I4KP (C2) was studied in HSE06 hybrid DFT, where its theoretical minimum vertical gap between the valence and conduction bands equals 2.52 eV, its theoretical Eg (with SOC) equals 2.36 eV and its theoretical smallest direct gap including spin–orbit coupling (SOC) equals 2.36 eV.

Within r2SCAN meta-GGA, olivine-type Al2MgS4 is found to have a volumetric mass density of 2.55 g/cc, an energy relative to the most stable decomposition products of -31 meV/atom and a cohesive energy per atom of 4.36 eV per atom.